Calculated properties

We ran PET-OMAD-S (machine-learned potential) on ordered Sn₀.₁₂₅Si₀.₃₇₅Ge₀.₅ (I4̄2m, no. 121) and found that its volume of the unit cell is 364.7 Å³ and its number of atoms in the cell is 16.
We ran PET-MAD-S 1.6 (machine-learned potential) on InGaAsSb (Pmm2) and found that its volume of the unit cell is 114.4 Å³, its number of formula units Z is 1 and its volume per atom is 28.61 Å³.
When ilmenite magnesium metastannate is calculated with r²SCAN, the volume of the unit cell (hexagonal axes) is 338.6 Å³ and the number of formula units Z is 6.
When Au₂AgZn (P4/mmm, no. 123) is calculated with GGA-PBEsol, the volume of the conventional unit cell (4 atoms) is 64.20 Å³.